Calculated properties

GeNi (P4/nmm) was studied in r2SCAN, harmonic, at constant volume, where its harmonic heat capacity at 298 K by r2SCAN equals 47.0 J/(mol K). Within PET-OMat, harmonic, on a structure that the potential relaxed and DFT didn't, CoFeNb$_{2}$ (P2/c) is found to have a ratio of the lowest phonon gap's upper edge to its lower (1 if there is no gap) by a learned potential of 1, a zero-point energy by a learned potential of 32.4 meV per atom and a vibrational entropy at 298 K by a learned potential of 127.6 J/(mol K). Within r2SCAN, In$_{8}$Mg$_{5}$Zn (I$\bar{4}$) is found to have an energy above hull of 91 meV/atom, a cohesive energy of 2.11 eV/atom, a states at Fermi level of 0.41 per eV per atom, an unenhanced Sommerfeld coefficient of 13.6 mJ/(mol K²) and a density of 5.47 g/cm³. NiRh$_{2}$Ru$_{2}$ (C2/c) was studied in r2SCAN, where its energy above hull equals 72 meV/atom, its cohesive energy equals 5.56 eV/atom, its states at Fermi level equals 1.13 per eV per atom, its unenhanced Sommerfeld coefficient equals 13.30 mJ/(mol K²) and its density equals 11.86 g/cm³. Sc2Pt5Au (Pbam) was studied in r2SCAN, where its energy above hull equals 0.0 meV/atom, its cohesive energy equals 6.05 eV/atom, its states at Fermi level equals 0.41 per eV per atom, its unenhanced Sommerfeld coefficient equals 7.68 mJ/(mol K²), its density equals 16.33 g/cm³ and its formation energy with spin-orbit coupling equals -1.040 eV/atom. Within r2SCAN+U, Mn$_{2}$O$_{5}$Sr$_{2}$ (P4/mmm) is found to have an energy above hull of 68 meV/atom, a states at Fermi level of 0.02 per eV per atom, an unenhanced Sommerfeld coefficient of 0.54 mJ/(mol K²) and a density of 5.25 g/cm³. Bi$_{2}$Rh (C2/m) was studied in PBEsol+DMFT, where its electronic heat capacity coefficient γ equals 3.540 mJ/(mol K²). AlB$_{3}$N$_{4}$ (P$\bar{4}$3m) was studied in PBEsol, where its lowest optical phonon at the zone centre (negative if imaginary) equals 454.4 cm⁻¹, its mean linear thermal expansion coefficient at 300 K equals 2.571 10⁻⁶/K, its heat capacity at constant pressure at 300 K equals 87.92 J/(mol K) and its entropy at 298.15 K equals 44.544 J/(mol K). Within PBEsol+DMFT, Co$_{7}$Mo (P$\bar{6}$m2) is found to have an electronic heat capacity coefficient γ of 67.088 mJ/(mol K²). Ba2Au3In5 (Ibam) was studied in r2SCAN, where its energy above hull equals 12 meV/atom, its cohesive energy equals 3.26 eV/atom, its states at Fermi level equals 0.50 per eV per atom, its unenhanced Sommerfeld coefficient equals 11.8 mJ/(mol K²), its density equals 8.83 g/cm³ and its formation energy with spin-orbit coupling equals -0.634 eV/atom. Within r2SCAN, Y2CoIrGa (Imm2) is found to have an energy above hull of 51 meV/atom, a cohesive energy of 5.22 eV/atom, a states at Fermi level of 0.54 per eV per atom, an unenhanced Sommerfeld coefficient of 6.35 mJ/(mol K²), a density of 8.55 g/cm³ and a formation energy with spin-orbit coupling of -0.634 eV/atom. Bi$_{2}$HgSn$_{2}$ (P4/mbm) was studied in r2SCAN+rVV10, where its energy above hull equals 153 meV/atom, its cohesive energy equals 2.40 eV/atom, its states at Fermi level equals 0.44 per eV per atom, its unenhanced Sommerfeld coefficient equals 5.20 mJ/(mol K²), its density equals 9.52 g/cm³ and its formation energy with spin-orbit coupling equals 0.159 eV/atom. AlCuMgNi (F$\bar{4}$3m) (in the MgPtNiAl lattice) was studied in PBEsol+DMFT, where its electronic heat capacity coefficient γ equals 3.828 mJ/(mol K²). Within PBEsol, Al$_{3}$LaPd$_{2}$ (P6/mmm) is found to have a lowest optical phonon at the zone centre (negative if imaginary) of 112.6 cm⁻¹, a mean linear thermal expansion coefficient at 300 K of 11.53 10⁻⁶/K, a mean Grüneisen parameter at 300 K of 1.845, a heat capacity at constant pressure at 300 K of 144.00 J/(mol K) and an entropy at 298.15 K of 200.10 J/(mol K). Within r2SCAN, barite-type BaBeF$_{4}$ is found to have a vibrational entropy (50 K) of 18.0 J/(mol K), a vibrational entropy (100 K) of 51.6 J/(mol K), a vibrational entropy (200 K) of 109.2 J/(mol K), a vibrational entropy (298 K) of 152.4 J/(mol K), a vibrational entropy (600 K) of 243.0 J/(mol K) and a vibrational entropy (1000 K) of 315.6 J/(mol K). Within r2SCAN+U, B$_{2}$CrNi$_{5}$O$_{10}$ (Pmc2$_{1}$) is found to have an energy above hull of 0.0 meV/atom, a states at Fermi level of 0.03 per eV per atom, an unenhanced Sommerfeld coefficient of 1.4 mJ/(mol K²) and a density of 5.29 g/cm³.